Calculated properties

Formula & Space group & Functional & Result \\
\hline
TaFeSi & Ama2 & r2SCAN meta-GGA & unit-cell volume (Z = 8) 312.7 Å³ \\
molybdenum mononitride & Cmce & r2SCAN meta-GGA & unit-cell volume 322.6 Å³; number of formula units Z 16 \\
LiCa2Nb3O10 & P21/c & r2SCAN meta-GGA & unit-cell volume 811.5 Å³; number of formula units Z 4 \\
Y$_{2}$V$_{3}$O$_{9}$ & P2$_{1}$ & r2SCAN+U & unit-cell volume 637.8 Å³; number of formula units Z 4 \\
spinel CuCr$_{2}$Te$_{4}$ & - & r2SCAN+rVV10 & unit-cell volume 1383 Å³; number of formula units Z 8; volume per atom 24.69 Å³ \\
TaRh2 & Pnma & r2SCAN meta-GGA & unit-cell volume 181.3 Å³; number of atoms in the cell 12 \\
Ta$_{3}$NbW$_{2}$Ag$_{2}$ & Pmm2 & PET-OMat-S (machine-learned potential) & unit-cell volume (8 atoms) 141.2 Å³ \\
ZnSb$_{2}$ & Pna2$_{1}$ & HSEsol+SOC & unit-cell volume 364.7 Å³; number of formula units Z 4; volume per atom 30.39 Å³ \\
kagome iron monogermanide & - & PET-OMat-S (machine-learned potential) & unit-cell volume 86.43 Å³; number of atoms in the cell 6 \\
Li$_{8}$SrCaB$_{4}$O$_{12}$ & P2/m & MACE-MPA-0 (machine-learned potential) & unit-cell volume 278.2 Å³; number of formula units Z 1 \\
In$_{12}$V$_{3}$ReO$_{28}$ & Imm2 & r2SCAN meta-GGA & unit-cell volume 1066 Å³; number of atoms in the cell 88; volume per atom 12.11 Å³ \\
In₃TeSeS & Cm, monoclinic & PET-MAD-S 1.6+D3(BJ) (machine-learned potential) & unit-cell volume (Z = 4) 736.1 Å³; volume per atom 30.67 Å³ \\
inyoite (CaB$_{3}$O$_{3}$(OH)$_{5}$·4H$_{2}$O) & - & GGA-PBEsol & unit-cell volume 930.3 Å³; number of formula units Z 4 \\
Al4NPAs2 & P-42m & GFN1-xTB (tight binding) & unit-cell volume 151.0 Å³; number of atoms in the cell 8 \\
PtAu7 & Fm-3m & GGA-PBE & unit-cell volume 563.6 Å³; number of atoms in the cell 32; volume per atom 17.61 Å³ \\
CdCl2-type nickelous chloride & - & rev-vdW-DF2 & unit-cell volume (hexagonal axes) 175.3 Å³; number of atoms in the cell 9 \\
Hg$_{2}$SeTe & P$\bar{4}$m2 & rev-vdW-DF2 & unit-cell volume 135.3 Å³; number of formula units Z 1 \\
AgCdAsS$_{4}$ & I$\bar{4}$ & r2SCAN meta-GGA & unit-cell volume (Z = 2) 323.9 Å³ \\
Na$_{2}$Be$_{4}$(B$_{2}$O$_{5}$)(BO$_{3}$)$_{2}$ & P1 & PBE0 & unit-cell volume (Z = 8) 1613 Å³ \\
Cs$_{2}$SrCaSb$_{2}$ & P$\bar{4}$m2 & r2SCAN+rVV10 & unit-cell volume (6 atoms) 269.3 Å³ \\
Zr3HfCN3 & P4/mmm & GGA-PBEsol & unit-cell volume 95.31 Å³; number of formula units Z 1; volume per atom 11.91 Å³ \\
Sn4Pb2SeTe5 & P3m1 & PET-OMat-S (machine-learned potential) & unit-cell volume 393.8 Å³; number of atoms in the cell 12 \\
LaHgHfBi$_{3}$ & P2$_{1}$/m & MACE-MPA-0 (machine-learned potential) & unit-cell volume (Z = 2) 356.1 Å³ \\
MgPb$_{2}$HgTe$_{4}$ & Pm & GGA-PBEsol & unit-cell volume 279.2 Å³; number of atoms in the cell 8 \\
yttrium orthotantalate & P2$_{1}$ & GGA-PBE & unit-cell volume 145.9 Å³; number of atoms in the cell 12 \\
CsKCd2OSe2 & Cm & DFT-LDA & unit-cell volume 359.0 Å³; number of formula units Z 2 \\
La5Ru19P12 & P-62m & r2SCAN meta-GGA & unit-cell volume 555.8 Å³; number of atoms in the cell 36 \\
Cs$_{8}$Cd$_{8}$In$_{7}$TiF$_{48}$ & P$\bar{1}$ & r2SCAN meta-GGA & unit-cell volume 1289 Å³; number of formula units Z 1 \\
G-phase Ti$_{6}$Co$_{7}$Al$_{16}$ & - & r2SCAN meta-GGA & unit-cell volume 1596 Å³; number of atoms in the cell 116 \\
ScBiIn$_{2}$O$_{6}$ & P$\bar{6}$m2 & GGA-PBEsol & unit-cell volume 280.1 Å³; number of formula units Z 2 \\
bismuth orthotantalate & Cm & HSE06 hybrid DFT & unit-cell volume 183.6 Å³; number of atoms in the cell 12 \\
zirconium chloride & P2/c & SevenNet-l3i5+D3(BJ) (machine-learned potential) & unit-cell volume 276.6 Å³; number of formula units Z 2; volume per atom 27.66 Å³ \\